Computed values

Crystal  Space group  Functional  Result
intermetallic Zr<sub>3</sub>Zn<sub>4</sub>Ga<sub>2</sub>  C2/m  r²SCAN  unscreened Drude ħω_p 3.72 eV; smallest eigenvalue of the unscreened plasma frequency tensor 3.08 eV; energy of the lowest plasmon mode 15.62 eV; fraction of incident sunlight absorbed by an opaque specimen 50 %; T<sub>lum</sub> (film thickness 10 nm) 27 %; width of the hyperbolic region 0.00 eV
intermetallic SrPdAgGa<sub>2</sub>  I-4m2  r²SCAN  unscreened Drude ħω_p 5.46 eV; energy of the lowest plasmon mode 11.41 eV; quasi-static Q<sub>LSPR</sub> (−ε<sub>1</sub>/ε<sub>2</sub>) at 633 nm 0.78; fraction of incident sunlight absorbed by an opaque specimen 30 %; T<sub>lum</sub> (film thickness 10 nm) 36 %; width of the hyperbolic region 0.00 eV
Cu<sub>3</sub>SiO<sub>4</sub>  I-42m  r²SCAN  unscreened Drude ħω_p 0.96 eV; smallest eigenvalue of the unscreened plasma frequency tensor 0.72 eV; fraction of incident sunlight absorbed by an opaque specimen 84 %; T<sub>lum</sub> (film thickness 10 nm) 91 %; mean imaginary part of the interband dielectric function from 800 to 2500 nm 3.7
ordered AuIn<sub>0.5</sub>Ga<sub>0.5</sub>  P2<sub>1</sub>/m  r²SCAN  unscreened Drude ħω_p 6.95 eV; smallest eigenvalue of the unscreened plasma frequency tensor 6.17 eV; energy of the lowest plasmon mode 10.68 eV; quasi-static Q<sub>LSPR</sub> (−ε<sub>1</sub>/ε<sub>2</sub>) at 633 nm 1.1; fraction of incident sunlight absorbed by an opaque specimen 20 %; T<sub>lum</sub> (film thickness 10 nm) 16 %
intermetallic Pd<sub>6</sub>CuBi  P4/mmm  r²SCAN  unscreened Drude ħω_p 3.57 eV; smallest eigenvalue of the unscreened plasma frequency tensor 3.16 eV; quasi-static Q<sub>LSPR</sub> (−ε<sub>1</sub>/ε<sub>2</sub>) at 633 nm 0.30; fraction of incident sunlight absorbed by an opaque specimen 35 %; T<sub>lum</sub> (film thickness 10 nm) 18 %; width of the hyperbolic region 0.00 eV
ordered Ta<sub>0.5</sub>Nb<sub>0.5</sub>CuAl  Amm2  r²SCAN  unscreened Drude ħω_p 2.33 eV; smallest eigenvalue of the unscreened plasma frequency tensor 1.95 eV; energy of the lowest plasmon mode 18.23 eV; quasi-static Q<sub>LSPR</sub> (−ε<sub>1</sub>/ε<sub>2</sub>) at 633 nm 0.15; fraction of incident sunlight absorbed by an opaque specimen 40 %; T<sub>lum</sub> (film thickness 10 nm) 23 %
V6NiSb  Pm-3  r²SCAN  unscreened Drude ħω_p 2.96 eV; energy of the lowest plasmon mode 19.47 eV; quasi-static Q<sub>LSPR</sub> (−ε<sub>1</sub>/ε<sub>2</sub>) at 633 nm 0.43; fraction of incident sunlight absorbed by an opaque specimen 34 %; T<sub>lum</sub> (film thickness 10 nm) 16 %; mean imaginary part of the interband dielectric function from 800 to 2500 nm 60
intermetallic TaVW<sub>14</sub>  Cmmm  r²SCAN  unscreened Drude ħω_p 6.68 eV; smallest eigenvalue of the unscreened plasma frequency tensor 6.61 eV; fraction of incident sunlight absorbed by an opaque specimen 38 %; T<sub>lum</sub> (film thickness 10 nm) 19 %; width of the hyperbolic region 0.00 eV; mean imaginary part of the interband dielectric function from 800 to 2500 nm 28
scandium ruthenium germanide Sc<sub>3</sub>RuGe<sub>3</sub>  C2/m  r²SCAN  unscreened Drude ħω_p 2.45 eV; smallest eigenvalue of the unscreened plasma frequency tensor 2.18 eV; energy of the lowest plasmon mode 16.75 eV; fraction of incident sunlight absorbed by an opaque specimen 51 %; T<sub>lum</sub> (film thickness 10 nm) 29 %; width of the hyperbolic region 0.00 eV
barium magnesium tin oxide Ba<sub>4</sub>MgSn<sub>3</sub>O<sub>12</sub>  Im-3m  r²SCAN  unscreened Drude ħω_p 1.43 eV; energy of the lowest plasmon mode 1.28 eV; above-plasmon transparency window width 4.72 eV; fraction of incident sunlight absorbed by an opaque specimen 83 %; T<sub>lum</sub> (film thickness 10 nm) 97 %; mean imaginary part of the interband dielectric function from 800 to 2500 nm 2.6
Mg2RhTe  Cmcm  r²SCAN  unscreened Drude ħω_p 3.91 eV; smallest eigenvalue of the unscreened plasma frequency tensor 2.92 eV; energy of the lowest plasmon mode 14.83 eV; fraction of incident sunlight absorbed by an opaque specimen 57 %; T<sub>lum</sub> (film thickness 10 nm) 46 %; width of the hyperbolic region 0.54 eV
calcium manganese cobalt carbide CaMnCoC<sub>2</sub>  I-4m2  r²SCAN  unscreened Drude ħω_p 2.61 eV; smallest eigenvalue of the unscreened plasma frequency tensor 1.90 eV; energy of the lowest plasmon mode 12.27 eV; fraction of incident sunlight absorbed by an opaque specimen 55 %; T<sub>lum</sub> (film thickness 10 nm) 36 %; width of the hyperbolic region 0.00 eV